Compound & Space group & Case & Theory & Remark & Result \\
\hline
orthorhombic NdMn2 & Ama2 & - & DFT (r2SCAN) & - & total magnetization excluding 4f moments 0.07 μB per formula unit; μ₀M (excl. 4f moments) 0.013 T; P(EF) in % without 4f magnetic moments -39 \\
monoclinic ZrO2 & P21/c & Ga on Zr's site next to Ge on Zr's site & DFT (r2SCAN) & the host may rearrange around Ga_Zr–Ge_Zr(+1); a level of Ga_Zr–Ge_Zr may be missing & trap level Et − Ev (+/0) 0.02 eV \\
Ba2IrSbN & P4/mmm & - & r2SCAN+rVV10 & - & real dielectric function ε1(633 nm) 1.3; ε″(633 nm) 4.7 \\
monoclinic Cs2ThBr4F2 & C2/m & - & r2SCAN+rVV10 & - & electron DOS effective mass 3.0 m0; conduction band effective density of states Nc at 300 K 1.3e+20 per cm³; energy difference between the first and second conduction bands 0.07 eV; hole eff. mass 2.1 m0; valence band DOS mass 3.1 m0; effective density of states in the valence band at 300 K 1.3e+20 per cm³ \\
Sc2CoIn8 & P4/mmm & - & DFT (r2SCAN) & - & mean formation energy of a set of vacancies 0.28 eV \\
monoclinic La2IrGa2 & C2/m & Mössbauer signal from 193Ir nuclei & DFT (r2SCAN) & - & Ir IS vs. Ir metal 1.59 mm/s \\
orthorhombic GdBi3V4O16 & C222 & - & DFT (r2SCAN) & - & distance to the convex hull 2 meV per atom; cohesion energy 5.52 eV per atom; ρ_calc 6.07 g/cm3; ΔEf with SOC -2.326 eV per atom \\
orthorhombic SrGeSn2O6 & Imm2 & - & HSE06+BSE & - & exciton binding energy (lowest direct state) 0.452 eV; refractive index at 589 nm including excitonic effects 2.345 \\